Simulation summary

## Ba3TlN in C2/m, neutral Va(N), in the nitrogen-rich limit
r2SCAN results
defect formation energy: 1.54 eV

## MnO2 in I4/m
r²SCAN+U results
Gibbs free energy of OH adsorption: 1.13 eV
η_OER: 1.02 V
ΔG(OH* → O*): 2.25 eV
absolute deviation of the OH* → O* reaction free energy from 1.6 eV: 0.65 eV

## non-crystalline Al0.57Si0.43O1.12N0.39
r2SCAN results
remark: a learned potential made the glass
formation energy per atom: -2.470 eV per atom

## Co2Ir in P-6m2
r²SCAN+SOC results
remark: not the ground state
density of states within about 0.2 eV of the Fermi energy: 0.874 states/eV per atom
largest atomic spin magnetic moment: 2.002 μ_B
maximum magnitude of the site-projected orbital moment: 0.098 μ_B